HSE06 predicts that SrTe2O6 (space group P312) has a calculated band gap of 3.27 eV.